First-principles data

BiLiO4Pb2 in Pmmn
functional: r2SCAN + spin-orbit coupling
valence-band spin splitting: 0.00 meV
linear spin-splitting coefficient for holes: 0.00 eV Å
conduction-band spin splitting: 0.00 meV
linear spin-splitting coefficient of the conduction band: 0.00 eV Å

AgAlIn4Se8 in P-42m
functional: r2SCAN and r2SCAN+rVV10
remark: signs depend on the cell's orientation
Pockels tensor component r41 (electronic part): 3.29 pm/V
Pockels tensor component r63 (electronic part): 3.25 pm/V

D022 Al3V, -0.8% uniaxial deformation along [100]
functional: MACE-MPA-0 (machine-learned potential)
elastic strain energy: 0.243 meV atom⁻¹
applied uniaxial stress (σ > 0 for tension): -0.688 GPa

CdCu2In2Se5 in Cm
functional: r2SCAN + spin-orbit coupling
remark: The undoped crystal's own electrons and holes change the coefficient by 10 μV/K or more up to 10¹⁹ per cm³ at 300 K, up to 10²⁰ at 600 K and up to 10²⁰ at 900 K, and the second set's often at heavier doping and lower temperature too. Those values, of which some even have their sign reversed, hang on the gap, and on giving electrons and holes the same relaxation time. r2SCAN can close a real gap. HSE06 gives these bands a gap of 0.58 eV
σ3/τ (undoped, 300 K): 0.62 ×10¹⁸ per Ω m s
σ3/τ (undoped, 600 K): 1.6 ×10¹⁸ per Ω m s
σ3/τ (undoped, 900 K): 2.9 ×10¹⁸ per Ω m s

Ag2Al8Cu3 in Cmmm, silver-site indium, 1/4 substitution
functional: SCAN+rVV10
electronic DOS in a window of about ±0.4 eV centered on the Fermi energy: 0.276 states/eV per atom

Ge2V2O7 in C2/c
functional: r2SCAN+U
4s-projected electron count per Ge site in the occupied bands: 0.5
occupied Ge 4s band centre relative to the VBM: -9.25 eV
4p-projected electron count per Ge site in the occupied bands: 0.9
occupied Ge 4p band centre relative to the VBM: -6.11 eV
3d-projected electron count per V site in the occupied bands: 3.1
occupied V 3d band centre relative to the VBM: -2.35 eV

Mn4Si7 in P-4c2, -1.6% uniaxial strain along [001]
functional: AM05
harmonic mean of the directional hole effective masses: 1.796 m_e

CrF7Rb3 in P4/mbm
functional: r2SCAN+U
computed minimum direct band gap: 1.04 eV